compound & symmetry & system & theory & remark & result \\
\hline
Zr10ON10 & P3 & - & r2SCAN & - & energy of formation -2.0 eV/atom \\
Fe5As & Cmmm & - & HSE06 & doubtful: it relaxed to a cell whose proportions differ from the given one's by over 8% & computed band gap 0.0 eV \\
NdBi2O4I & P4/mmm & electrons & HSE06 & - & highest power factor over relaxation time (300 K) 2.3 ×10¹⁰ W/(m K² s); highest power factor over relaxation time (600 K) 6.5 ×10¹⁰ W/(m K² s); highest power factor over relaxation time (900 K) 12 ×10¹⁰ W/(m K² s) \\
CaIrAl4As2 & R-3m & spin-orbit: if heavy & Ziman's formula (on r2SCAN's electron-phonon coupling, with PBEsol's spin-orbit correction) & - & rise of the phonon-limited resistivity with temperature at 300 K in r2SCAN, with any correction for spin-orbit coupling 0.405 % per K \\
barium polonide & Fm-3m & - & r2SCAN & - & electronic permittivity by r2SCAN 6.02 \\
LuAlCl6 & C2 & - & optB88-vdW & without LO-TO splitting & top optical phonon 352 cm-1 \\
Li2InGaS4 & I-4 & - & HSE06 & - & computed band gap 3.7 eV \\
AgIr(SO4)2 & C2/m & H interstitial defect, in the growth that favours it most & r2SCAN with HSE06 band edges & further charges may be stable & formation energy with Fermi level at valence band top (charge +1) 0.41 eV; formation energy with Fermi level at valence band top (charge 0) 2.42 eV; formation energy with Fermi level at valence band top (charge -1) 4.29 eV \\